{"formula": "wurtzite BP", "xc": "PET-OMAD-S (machine-learned potential)", "volume of the conventional unit cell (4 atoms) [Å³]": 46.23}